First-principles data

| crystal | symmetry | functional | result |
|---|---|---|---|
| BaF7HPb3 | Amm2 | PBEsol | unit cell volume 421.3 Å³; number of formula units Z 2 |
| Ag2Al2STe3 | C2 | r2SCAN | unit cell volume 448.4 Å³; number of atoms in the cell 16 |
| HfSb | Pm-3m | CHGNet 0.3.0 (machine-learned potential) | unit cell volume (Z = 1) 44.86 Å³ |
| CdHgS3Zn | Imm2 | LDA | unit cell volume (12 atoms) 268.3 Å³ |
| PdZn | Pmmn | rev-vdW-DF2 | unit cell volume (4 atoms) 58.72 Å³; volume per atom 14.68 Å³ |
| Au5W | Cmmm | r2SCAN | unit cell volume 206.6 Å³; number of atoms in the cell 12 |
| Mo2NbPtS8 | P-6m2 | BEEF-vdW | unit cell volume (Z = 1) 244.2 Å³ |
| C6H8Be2F6N4 | C2/c | r²SCAN+rVV10 | unit cell volume 910.0 Å³; number of atoms in the cell 104; volume per atom 8.750 Å³ |
| C4MoSiW2 | P3m1 | HSE12s+SOC | unit cell volume (Z = 1) 95.15 Å³ |
| Ba2Pt3 | R-3m | LDA | unit cell volume (hexagonal axes, Z = 3) 397.7 Å³ |
| O2F2 | C2 | HSEsol | unit cell volume 161.6 Å³; number of atoms in the cell 8; volume per atom 20.20 Å³ |
| CoO3Ti | R-3 | CHGNet 0.3.0 (machine-learned potential) | unit cell volume (hexagonal axes, 30 atoms) 317.8 Å³; volume per atom 10.59 Å³ |